Computed values

r²SCAN gives InNbTa$_{2}$ [P4/mmm] an electron occupation of the 5p subshell per indium atom of 2.5 and an occupied In 5p band centre relative to E$_{F}$ of -3.04 eV. r2SCAN+U predicts that Pu$_{2}$NCl$_{3}$ [Iba2] has an electron occupation of the 3p subshell per chlorine atom of 5.3 and a band center ε_3p − E$_{VBM}$ of occupied Cl states of -4.07 eV. r2SCAN+rVV10 gives Mg$_{4}$Se$_{3}$S [R3m] an electron occupation of the 4p subshell per selenium atom of 5.4, a band center ε_4p − E$_{VBM}$ of occupied Se states of -1.36 eV, an electron occupation of the 3p subshell per sulfur atom of 5.4 and a band center ε_3p − E$_{VBM}$ of occupied S states of -1.80 eV. r2SCAN+U+rVV10 gives Fe$_{2}$HgRbI$_{8}$ [P1] an electron occupation of the 4p subshell per rubidium atom of 6.0, a band center ε_4p − E$_{VBM}$ of occupied Rb states of -10.02 eV, an electron occupation of the 5d subshell per mercury atom of 10, a band center ε_5d − E$_{VBM}$ of occupied Hg states of -6.41 eV, an electron occupation of the 3d subshell per iron atom of 6.2 and a band center ε_3d − E$_{VBM}$ of occupied Fe states of -4.66 eV. r²SCAN predicts that Tm$_{5}$Si$_{3}$C [P6$_{3}$/mcm] has an electron occupation of the 5d subshell per thulium atom of 2.0, an electron occupation of the 3p subshell per silicon atom of 3.1, an occupied Si 3p band centre relative to E$_{F}$ of -1.96 eV, an electron occupation of the 2p subshell per carbon atom of 3.3 and an occupied C 2p band centre relative to E$_{F}$ of -1.83 eV. r2SCAN+rVV10 gives C6H10N4O8S2Zn [P-1] an electron occupation of the 3d subshell per zinc atom of 10, a band center ε_3d − E$_{VBM}$ of occupied Zn states of -3.78 eV, an electron occupation of the 2p subshell per carbon atom of 2.8, a band center ε_2p − E$_{VBM}$ of occupied C states of -4.38 eV, an electron occupation of the 2p subshell per oxygen atom of 4.9 and a band center ε_2p − E$_{VBM}$ of occupied O states of -3.19 eV. r²SCAN gives LaRhGa3 [Cmcm] an electron occupation of the 4s subshell per gallium atom of 1.1, an occupied Ga 4s band centre relative to E$_{F}$ of -6.40 eV, an electron occupation of the 4p subshell per gallium atom of 2.0 and an occupied Ga 4p band centre relative to E$_{F}$ of -3.04 eV. r²SCAN predicts that VAcCeN$_{4}$ [Cmcm] has an electron occupation of the 5f subshell per actinium atom of 0.4, an occupied Ac 5f band centre relative to E$_{F}$ of -2.55 eV, an electron occupation of the 3d subshell per vanadium atom of 3.1, an occupied V 3d band centre relative to E$_{F}$ of -3.72 eV, an electron occupation of the 2p subshell per nitrogen atom of 3.9 and an occupied N 2p band centre relative to E$_{F}$ of -2.65 eV. r²SCAN gives Pd$_{4}$MnTe [C2/m] an electron occupation of the 3d subshell per manganese atom of 5.4, an occupied Mn 3d band centre relative to E$_{F}$ of -3.38 eV, an electron occupation of the 4d subshell per palladium atom of 9.4, an occupied Pd 4d band centre relative to E$_{F}$ of -2.85 eV, an electron occupation of the 5s subshell per tellurium atom of 1.7 and an occupied Te 5s band centre relative to E$_{F}$ of -12.69 eV. r²SCAN predicts that Ga$_{3}$Ni$_{2}$La [Cmcm] has an electron occupation of the 5d subshell per lanthanum atom of 2.3, an occupied La 5d band centre relative to E$_{F}$ of -2.46 eV, an electron occupation of the 4f subshell per lanthanum atom of 0.2, an occupied La 4f band centre relative to E$_{F}$ of -1.75 eV, an electron occupation of the 3d subshell per nickel atom of 8.9 and an occupied Ni 3d band centre relative to E$_{F}$ of -2.10 eV. r²SCAN gives Co$_{2}$TiZr [Fm$\bar{3}$m] an electron occupation of the 4d subshell per zirconium atom of 3.3, an occupied Zr 4d band centre relative to E$_{F}$ of -2.59 eV, an electron occupation of the 3d subshell per titanium atom of 2.8, an occupied Ti 3d band centre relative to E$_{F}$ of -2.13 eV, an electron occupation of the 3d subshell per cobalt atom of 7.8 and an occupied Co 3d band centre relative to E$_{F}$ of -2.54 eV. r2SCAN+rVV10 gives GaTlCs$_{2}$Cl$_{6}$ [Fm$\bar{3}$m] an electron occupation of the 5p subshell per cesium atom of 6.0, a band center ε_5p − E$_{VBM}$ of occupied Cs states of -7.04 eV, an electron occupation of the 6s subshell per thallium atom of 1.9, a band center ε_6s − E$_{VBM}$ of occupied Tl states of -3.10 eV, an electron occupation of the 6p subshell per thallium atom of 0.9 and an electron occupation of the 4s subshell per gallium atom of 0.9. r²SCAN predicts that Sr2Pd4GeSi3 [P-4m2] has an electron occupation of the 3p subshell per silicon atom of 3.0 and an occupied Si 3p band centre relative to E$_{F}$ of -3.10 eV. r2SCAN+rVV10 gives C5H5O3N [P-1] an electron occupation of the 2p subshell per carbon atom of 2.6, a band center ε_2p − E$_{VBM}$ of occupied C states of -4.63 eV, an electron occupation of the 1s subshell per hydrogen atom of 0.6, a band center ε_1s − E$_{VBM}$ of occupied H states of -4.98 eV, an electron occupation of the 2p subshell per oxygen atom of 4.5 and a band center ε_2p − E$_{VBM}$ of occupied O states of -4.20 eV. r2SCAN+U predicts that MnZnBaF$_{7}$ [P2$_{1}$/c] has an electron occupation of the 2p subshell per fluorine atom of 5.7 and a band center ε_2p − E$_{VBM}$ of occupied F states of -3.56 eV. r²SCAN predicts that MnRu6Al5 [Cmmm] has an electron occupation of the 3d subshell per manganese atom of 5.5, an occupied Mn 3d band centre relative to E$_{F}$ of -2.61 eV, an electron occupation of the 4d subshell per ruthenium atom of 7.6, an occupied Ru 4d band centre relative to E$_{F}$ of -2.23 eV, an electron occupation of the 3p subshell per aluminum atom of 2.0 and an occupied Al 3p band centre relative to E$_{F}$ of -3.61 eV. r²SCAN gives ZnAu$_{2}$Y$_{4}$ [R$\bar{3}$m] an electron occupation of the 4d subshell per yttrium atom of 2.2, an occupied Y 4d band centre relative to E$_{F}$ of -2.00 eV, an electron occupation of the 5d subshell per gold atom of 9.5, an occupied Au 5d band centre relative to E$_{F}$ of -5.19 eV, an electron occupation of the 3d subshell per zinc atom of 9.9 and an occupied Zn 3d band centre relative to E$_{F}$ of -7.33 eV. r²SCAN gives TiHfBa$_{2}$S$_{6}$ [R$\bar{3}$m] an electron occupation of the 5p subshell per barium atom of 6.0, a band center ε_5p − E$_{VBM}$ of occupied Ba states of -12.93 eV, an electron occupation of the 5d subshell per hafnium atom of 2.8, an electron occupation of the 3d subshell per titanium atom of 2.6, an electron occupation of the 3p subshell per sulfur atom of 4.9 and a band center ε_3p − E$_{VBM}$ of occupied S states of -2.48 eV. r²SCAN predicts that CoErGe$_{2}$ [Cmcm] has an electron occupation of the 5d subshell per erbium atom of 2.2, an occupied Er 5d band centre relative to E$_{F}$ of -2.96 eV, an electron occupation of the 3d subshell per cobalt atom of 8.0, an occupied Co 3d band centre relative to E$_{F}$ of -1.66 eV, an electron occupation of the 4s subshell per germanium atom of 1.3 and an occupied Ge 4s band centre relative to E$_{F}$ of -9.25 eV. r²SCAN predicts that Sn$_{3}$AuLa$_{5}$ [P6$_{3}$/mcm] has an electron occupation of the 5d subshell per lanthanum atom of 2.1, an occupied La 5d band centre relative to E$_{F}$ of -1.72 eV, an electron occupation of the 4f subshell per lanthanum atom of 0.1, an occupied La 4f band centre relative to E$_{F}$ of -1.34 eV, an electron occupation of the 5d subshell per gold atom of 9.6 and an occupied Au 5d band centre relative to E$_{F}$ of -4.96 eV. r²SCAN predicts that Al$_{3}$GaSc$_{2}$ [Pmm2] has an electron occupation of the 3d subshell per scandium atom of 2.0, an occupied Sc 3d band centre relative to E$_{F}$ of -1.79 eV, an electron occupation of the 4s subshell per gallium atom of 1.0, an occupied Ga 4s band centre relative to E$_{F}$ of -7.29 eV, an electron occupation of the 4p subshell per gallium atom of 2.4 and an occupied Ga 4p band centre relative to E$_{F}$ of -3.34 eV. r2SCAN+rVV10 gives Hg$_{3}$Ta$_{2}$SO$_{4}$F$_{10}$ [Fdd2] an electron occupation of the 2p subshell per oxygen atom of 4.9, a band center ε_2p − E$_{VBM}$ of occupied O states of -4.28 eV, an electron occupation of the 2p subshell per fluorine atom of 5.5 and a band center ε_2p − E$_{VBM}$ of occupied F states of -4.38 eV. r²SCAN gives RhPd2Sb4 [C2/m] an electron occupation of the 4d subshell per rhodium atom of 8.5, an occupied Rh 4d band centre relative to E$_{F}$ of -2.97 eV, an electron occupation of the 4d subshell per palladium atom of 9.3, an occupied Pd 4d band centre relative to E$_{F}$ of -3.70 eV, an electron occupation of the 5s subshell per antimony atom of 1.7 and an occupied Sb 5s band centre relative to E$_{F}$ of -9.59 eV. r2SCAN+rVV10 gives KLaTeS [R3m] an electron occupation of the 3p subshell per potassium atom of 6.0, a band center ε_3p − E$_{VBM}$ of occupied K states of -13.42 eV, an electron occupation of the 5d subshell per lanthanum atom of 1.8, an electron occupation of the 4f subshell per lanthanum atom of 0.2, a band center ε_4f − E$_{VBM}$ of occupied La states of -1.09 eV and an electron occupation of the 5s subshell per tellurium atom of 1.7.